When orthorhombic TlAsO4 (space group Cmcm, #63) is calculated with DFT-r2SCAN, the theoretical least direct gap is 1.33 eV and the theoretical band gap with spin-orbit coupling is 1.12 eV.

We ran DFT-HSE06 on CuRuF5 (space group Imm2) and found that its theoretical least direct gap is 0.55 eV.